Formula & Space group & Functional & Remark & Result \\
\hline
KNaSe & P4/nmm & GGA-PBEsol & - & volume of the unit cell 170.1 Å³; number of atoms in the cell 6 \\
SbScTe3 & Pnma & HSE06+D3 & - & unit cell volume 600.8 Å³; number of atoms in the cell 20; volume per atom 30.04 Å³ \\
GaInSe2 & P3m1 & PET-OMat-S+D3(BJ) (machine-learned potential) & - & volume of the conventional unit cell 215.0 Å³; number of atoms in the cell 8; volume per atom 26.87 Å³ \\
HfTaTi2Si4 & Pm & GGA-PBEsol & - & cell volume 121.5 Å³; number of formula units Z 1 \\
AlCZr2 & R-3m & HSE06 & - & unit cell volume (hexagonal axes) 206.1 Å³; number of atoms in the cell 12 \\
Ag3K3P2 & R-3m & r²SCAN+D4 & - & cell volume V (hexagonal axes) 623.3 Å³; number of formula units Z 3 \\
FrRbCu2Te2 & Cm & PET-MAD-S 1.6 (machine-learned potential) & - & unit-cell volume 417.0 Å³; number of atoms in the cell 12; volume per atom 34.75 Å³ \\
Cl4Nb & C2/m & r²SCAN+rVV10 & - & volume of the unit cell (20 atoms) 486.0 Å³; volume per atom 24.30 Å³ \\
NbScSe8Sr4 & C2/m & GGA-PBE & - & unit cell volume (28 atoms) 819.1 Å³ \\
BrClTl2 & P4/mmm & PW91 & - & unit cell volume 142.5 Å³; number of formula units Z 1 \\
LiNbO6Sc2 & R3 & HSE06 & - & volume of the conventional unit cell (hexagonal axes, Z = 3) 348.1 Å³ \\
AlBIn2N3P & Amm2 & r²SCAN+rVV10 & - & unit cell volume (Z = 2) 212.2 Å³ \\
F6IRb & R-3m & optB88-vdW & - & unit cell volume (hexagonal axes, Z = 3) 414.4 Å³; volume per atom 17.27 Å³ \\
BaCO3 & Pnma & PET-OMAD-S (machine-learned potential) & - & unit cell volume (Z = 4) 330.1 Å³; volume per atom 16.50 Å³ \\
CdCu2O4 & C2/m & r²SCAN+rVV10 & - & unit cell volume (14 atoms) 158.2 Å³ \\
AlInN8Sc6 & P2 & PET-OMAD-S (machine-learned potential) & - & conventional cell volume (16 atoms) 176.0 Å³; volume per atom 11.00 Å³ \\
Ba4F17Y3 & P1 & r²SCAN & - & unit cell volume (Z = 2) 717.6 Å³ \\
fluorite-type NiSi2 & - & LDA & - & conventional cell volume 154.1 Å³; number of atoms in the cell 12 \\
α-Ta & - & EAM (force field) & - & unit-cell volume (2 atoms) 36.02 Å³ \\
Ba2CoCuN & P4/mmm & r²SCAN+rVV10 & - & unit cell volume (5 atoms) 112.5 Å³ \\
TiMoS4 & P-6m2 & GFN1-xTB (tight binding) & doubtful: it relaxed to a cell whose proportions differ from the given one's by over 8% & volume of the conventional unit cell 105.6 Å³; number of atoms in the cell 6 \\
GaO6SbSn & P4_2nm & r²SCAN & - & unit cell volume 201.2 Å³; number of formula units Z 2; volume per atom 11.18 Å³ \\
O3RbTa & Pm-3m & HSE06 & - & unit-cell volume 65.25 Å³; number of formula units Z 1 \\
IrSn2 & Fm-3m & MS2 & - & unit cell volume (12 atoms) 252.9 Å³; volume per atom 21.07 Å³ \\
3R-AlCuO2 & - & MS2 & - & unit-cell volume (hexagonal axes) 118.3 Å³; number of formula units Z 3 \\
AlB7P8 & Imm2 & PBE+D3(BJ) & - & volume of the unit cell (Z = 2) 522.4 Å³ \\
CaAl2Si2-type As2BaMg2 & - & r²SCAN & - & unit-cell volume 135.9 Å³; number of atoms in the cell 5 \\
C12H12N4 & C2/c & r²SCAN+rVV10 & - & volume of the conventional unit cell (112 atoms) 985.6 Å³ \\
ilmenite CdO3Ti & - & SevenNet-l3i5 (machine-learned potential) & - & volume of the conventional unit cell (hexagonal axes) 368.1 Å³; number of atoms in the cell 30 \\
In4LiSe5 & P-3m1 & r²SCAN & - & unit cell volume (20 atoms) 580.0 Å³ \\
cubic NbO6Pb2Sc & - & r²SCAN & - & volume of the conventional unit cell 538.0 Å³; number of atoms in the cell 40; volume per atom 13.45 Å³ \\
Cr2GaMn3 & P4/mmm & r²SCAN & - & unit cell volume 86.16 Å³; number of formula units Z 1; volume per atom 14.36 Å³ \\